Computed values

r2SCAN gives Gd3O4Cl [Cmcm] a net spin moment of 0.00 Bohr magnetons per atom. r2SCAN+U predicts that Co3(AsO4)2 [P2_1/c] has an energy above hull (E_hull) of 0.0 meV atom⁻¹ and a crystallographic density D_x of 5.16 g/cm3. As measured, Co3(AsO4)2 (P21/c) has a density of 5.2 g/cm³ (single crystal, X-ray density, X-ray diffraction). r2SCAN gives Li2ThGeSe4 [P2/m] an electric field gradient (EFG) V_zz at thorium nuclei of -11.9 ×10²¹ V/m², a η of the EFG at Th of 0.81, an unsigned quadrupole coupling constant (QCC) of Th of 896 MHz, a highest nuclear quadrupole resonance frequency of thorium of 245 MHz, an electric field gradient (EFG) V_zz at germanium nuclei of 1.69 ×10²¹ V/m² and a η of the EFG at Ge of 0.11. r2SCAN+rVV10 predicts that Ba4SbP [P4/mmm] has an electronic DOS at the Fermi energy of 0.49 per eV per atom. r2SCAN predicts that ZrTiCu4 [P4/mmm] has an absorptive part ε_2 of the interband dielectric function averaged from 800 to 2500 nm of 35. r2SCAN gives ScNi2Au [P4/mmm] a CIE L* of 83, an a* of 0.00, a color parameter b* of 2 and a chroma C* of 2. HSE06 gives CdRuO4 [P2/c] a calculated smallest direct gap of 1.28 eV. r2SCAN gives FrLiSnF6 [P312] an electronic band gap at the r2SCAN level without SOC of 6.18 eV.